Mobile electrons in AgAlTeSe (space group I2₁2₁2₁) was studied in HSE06 + SOC, where its highest power factor over relaxation time (300 K) equals 1.6 ×10¹⁰ W/(m K² s), its highest power factor over relaxation time (600 K) equals 4.5 ×10¹⁰ W/(m K² s) and its highest power factor over relaxation time (900 K) equals 8.1 ×10¹⁰ W/(m K² s).

Within HSE06 + SOC, mobile electrons in Ba₃SnO (space group Imma) is found to have a highest power factor over relaxation time (with a coefficient of at least 100 microvolt per K, 600 K) of 10 ×10¹⁰ W/(m K² s) and a highest power factor over relaxation time (with a coefficient of at least 100 microvolt per K, 900 K) of 22 ×10¹⁰ W/(m K² s).